Calculated properties

Task: estimate the r2SCAN+rVV10 result for C6H15BrN2O4 (P21).
Answer: mh* along b 3.6 m₀

Q: What does r2SCAN+rVV10 give for rhombohedral TaK₃PoSe₃ (R3m)?
A: The hole effective mass in the ab plane is 2.4 m₀ and the hole effective mass along c is 0.90 m₀.